Compound	Symmetry	Method	Result
Mg2SBr2	R-3m	r2SCAN+rVV10	hole effective mass mh* in the (001) plane 1.6 m₀; hole mass parallel to the c-axis 5.3 m₀
KCaAsS4	P2_1/m	r2SCAN+rVV10	b-axis hole effective mass 0.56 m₀; effective mass of holes at 9° to the ab-plane normal 4.6 m₀; hole band mass in a direction inclined at 9° to [100] 7.9 m₀
MnV2O6	C2/m	r2SCAN+U	mh* (20° from c) 5.8 m₀; b-axis hole effective mass 6.8 m₀; hole effective mass at 8° from [101] 11 m₀
Y6CoI10	P-1	r2SCAN+rVV10	hole mass parallel to the c-axis 0.80 m₀; valence-band hole effective mass at an angle of 16° to the reciprocal axis a* 7.4 m₀; hole effective mass at 18° from [1−10] 13 m₀
Ca2CoO4	P2_1/c	r2SCAN+U	valence-band hole effective mass at an angle of 23° to the reciprocal axis a* 5.7 m₀; b-axis hole effective mass 15 m₀; [10−1] hole mass 19 m₀
NaMgIrO4	Imma	r²SCAN	b-axis hole effective mass 0.59 m₀; hole effective mass along a 7.8 m₀
LaAlO3	P-1	r²SCAN	hole effective mass at 13° from [1−10] 5.4 m₀; hole effective mass at 13° from [110] 14 m₀; effective mass of holes at 8° to the ab-plane normal 19 m₀
AgAl2OCl5	Pbca	r²SCAN	b-axis hole effective mass 2.5 m₀; hole effective mass along a 4.9 m₀
HfTeS4	P2/m	r2SCAN+rVV10	valence-band hole effective mass at an angle of 5° to the reciprocal axis a* 0.13 m₀; b-axis hole effective mass 0.95 m₀; mh* (5° from c) 1.5 m₀
Tl3FeF6	P2_1/c	r2SCAN+U	mh* (4° from c) 1.8 m₀; b-axis hole effective mass 2.1 m₀; valence-band hole effective mass at an angle of 4° to the reciprocal axis a* 5.9 m₀
C12H12BiCl3N2	P-1	r2SCAN+rVV10	effective mass of holes at 15° to the b-axis 2.7 m₀; hole effective mass at 18° from [101] 5.5 m₀; hole effective mass at 5° from [10−1] 20 m₀
AlSe	C2/m	r2SCAN+rVV10	hole band mass in a direction inclined at 20° to [100] 0.19 m₀; b-axis hole effective mass 1.8 m₀; effective mass of holes at 20° to the ab-plane normal 2.0 m₀
BaSrS2	P4/mmm	r2SCAN+rVV10	hole effective mass mh* in the (001) plane 0.75 m₀; hole mass parallel to the c-axis 1.1 m₀
Gd3AlCrS7	P1	r²SCAN	hole band mass in a direction inclined at 18° to [100] 1.9 m₀; mh* (9° from c) 4.8 m₀; mh* (17° from b*) 6.3 m₀
Cd2ZnS3	Imm2	r²SCAN	hole effective mass along a 0.50 m₀; hole mass parallel to the c-axis 0.90 m₀; b-axis hole effective mass 1.6 m₀
K3TaSe2S2	Fmm2	r2SCAN+rVV10	b-axis hole effective mass 0.84 m₀; hole mass parallel to the c-axis 1.3 m₀; hole effective mass along a 2.8 m₀